DFT results

compound & symmetry & method & result \\
\hline
InRh2U2 & P4/mbm, tetragonal & MACE-MPA-0 (machine-learned potential) & cell volume (Z = 2) 207.4 Å³ \\
CdCa5O6 & P2/m, monoclinic & MACE-MPA-0 (machine-learned potential) & unit cell volume (12 atoms) 168.0 Å³ \\
FeVNb & Imma, orthorhombic & r2SCAN meta-GGA & volume of the conventional unit cell 164.9 Å³; number of formula units Z 4 \\
Pb2ZrRuO6 & I4/m & GGA-PBEsol & unit cell volume 260.0 Å³; number of atoms in the cell 20 \\
OsLiSb2O6 & R3, rhombohedral & GGA-PBEsol & conventional cell volume (hexagonal axes) 365.9 Å³; number of atoms in the cell 30 \\
NbCo4Pt3 & P-4m2 & r2SCAN meta-GGA & unit-cell volume 107.5 Å³; number of formula units Z 1; volume per atom 13.44 Å³ \\
Te & P3121, trigonal & PET-OMAD-S (machine-learned potential) & unit cell volume 95.52 Å³; number of atoms in the cell 3 \\
V2MnO4 & Fd-3m, cubic & RPBE & cell volume V 629.4 Å³; number of atoms in the cell 56 \\
Zn2Au2CaSr & P-3m1, trigonal & GGA-PBEsol & volume of the unit cell 135.6 Å³; number of formula units Z 1 \\
Mg3Hg2Se3Te2 & Cm, monoclinic & r2SCAN meta-GGA & cell volume (20 atoms) 602.6 Å³ \\
W2Te3Se & Pm & r²SCAN+rVV10 & conventional cell volume 153.0 Å³; number of atoms in the cell 6 \\
Cd4Hg2S3Se3 & P3m1, trigonal & r2SCAN meta-GGA & unit cell volume (Z = 1) 328.7 Å³ \\